Cu3Cd (Pm-3m), on the lattice of Au3Cd by DFT (r2SCAN) => electronic density of states near the Fermi level (within about 0.2 eV) 0.340 states/eV per atom, orientationally averaged unscreened plasma frequency 8.282 eV, product of resistivity and electron mean free path, averaged over directions 8.679 10⁻¹⁶ Ω m²
(110) B2 CaPd surface, 9.8 Å film by DFT (PBEsol) => electronic density of states near the Fermi level (within about 0.2 eV) 0.436 states/eV per atom